Simulation summary

Crystal  Symmetry  System  Method  Remark  Result
orthorhombic lead dioxide  Pnma  ε_biax = +1.5% in the (010) plane, all other strains zero  r²SCAN  doubtful: the average over energy may be far from the value at the Fermi level itself, and can even change the other way  electronic density of states near the Fermi level (within about 0.4 eV) 0.579 states/eV per atom
HfPd5Ag2  I4/mmm  -  r²SCAN  -  EFG Vzz (Hf) -1.98 ×10²¹ V/m²; η of the EFG at Hf 0.00; absolute value of the nuclear quadrupole coupling constant of hafnium 161 MHz; highest nuclear quadrupole resonance frequency of hafnium 34.6 MHz; EFG Vzz (Ag) -0.75 ×10²¹ V/m²; η of the EFG at Ag 0.00
W2CuGaAl4  P-4m2  species: O2  r²SCAN  -  energy released on O2 uptake 10.67 eV per molecule; O2 mass uptake (step 1) 11.7 %
orthorhombic La3GeSb  Cmcm  -  r²SCAN+rVV10  -  elastic constant C11 93.2 GPa; elastic constant C12 34.4 GPa; elastic constant C13 28.5 GPa; elastic constant C22 53.1 GPa; elastic constant C23 32.7 GPa; elastic constant C33 116 GPa
hexagonal Ni6Sn2P  P-62m  -  r²SCAN  -  EFG Vzz (Sn) 11.8 ×10²¹ V/m²; η of the EFG at Sn 0.00; EFG Vzz (P) -0.74 ×10²¹ V/m²; η of the EFG at P 0.00
orthorhombic NbRu  Pmma  -  r²SCAN  -  magnetic moment 0.00 μB per atom
triclinic Ag3Ru(NH3)6(CN)6·2H2O  P-1  -  HSE  -  calculated minimum direct band gap 2.37 eV
tetragonal BaAc2ZnO5  I4/mcm  -  r²SCAN  -  elastic constant C11 176 GPa; elastic constant C12 78.4 GPa; elastic constant C13 71.9 GPa; elastic constant C33 178 GPa; elastic constant C44 54.2 GPa; elastic constant C66 57.1 GPa
LiRaYS3  Cmcm  -  r²SCAN  -  E_above_hull 0.0 meV/atom; cohesive energy 4.89 eV/atom; ρ_calc 4.71 g/cc; formation energy per atom including spin-orbit coupling -2.219 eV/atom
orthorhombic Ag5Sb3  Cmmm  -  r²SCAN  -  width of the hyperbolic frequency range 0.00 eV; average interband ε₂ between 800 and 2500 nm 48
(001) tetragonal Y5PdAl4 surface  P4/mmm  terminated by a half-occupied layer of Pd, with Y beneath  r²SCAN  -  isotropic surface stress f (tensile positive) -0.6 N/m
Ba3CdO4  Amm2  on the lattice of Ba3PbO4  HSE  -  calculated direct band gap 1.682 eV; median energy of optical excitations 8.936 eV
tetragonal PbEu2SnTe4  P4/mmm  119Sn Mössbauer parameters  r²SCAN+rVV10  -  δIS (Sn, rel. to CaSnO3 or SnO2) 3.60 mm/s; Mössbauer quadrupole splitting of tin -0.09 mm/s; EFG Vzz (Sn) 1.08 ×10²¹ V/m²; η of the EFG at Sn 0.06
Fe6SiB  P21/m  -  r²SCAN  -  V/N 11.1 Å³ per atom
monoclinic In3GaTeS3  Pm  +1% biaxial strain parallel to (001)  revM06  -  calculated direct band gap 3.502 eV
orthorhombic ZrSiTe4  Cmc2_1  -  r²SCAN+rVV10  -  EFG Vzz (Zr) -5.57 ×10²¹ V/m²; η of the EFG at Zr 0.09; absolute value of the nuclear quadrupole coupling constant of zirconium 23.7 MHz; highest nuclear quadrupole resonance frequency of zirconium 7.10 MHz; EFG Vzz (Si) -5.25 ×10²¹ V/m²; η of the EFG at Si 0.08
trigonal NaTlPuCl6  P-31c  -  r²SCAN+U  -  EFG Vzz (Cl) 6.20 ×10²¹ V/m²; η of the EFG at Cl 0.48; absolute value of the nuclear quadrupole coupling constant of chlorine 12.2 MHz; highest nuclear quadrupole resonance frequency of chlorine 6.35 MHz
monoclinic SnCd4S3Se2  C2/m  -  GGA-PBEsol  -  enthalpy of formation -0.51 eV/atom
tetragonal Cs5AgCl4  I4/mmm  -  GGA-PBEsol  -  lowest zone-center optical phonon frequency (negative if imaginary) 15.57 cm^-1; mean clamped-ion dielectric constant 3.153; isotropically averaged refractive index n(λ → ∞) 1.776
monoclinic Na3CeI6  C2  -  r²SCAN+U  -  V/N 40.7 Å³ per atom
tetragonal GaTiSbO6  P4_2nm  -  r²SCANh  -  magnetic moment 0.00 μB per atom
monoclinic Y2Hf2N3  C2/m  -  r²SCAN  -  enthalpy of formation -1.67 eV/atom
C7H13CoN12  P-1  -  r²SCAN+rVV10 shifted to the HSE06 gap  -  refractive index at 589 nm in a direction 44° from the b axis 1.79; refractive index for 589 nm light polarised at an angle of 40° to the a-axis 1.90; n at 589 nm along the indicatrix axis 18° from the crystallographic c axis 2.08
RbK3Np2Te6  C2/m  -  r²SCAN+rVV10  -  cohesive energy 3.60 eV/atom; ρ_calc 5.21 g/cc; formation energy per atom including spin-orbit coupling -1.217 eV/atom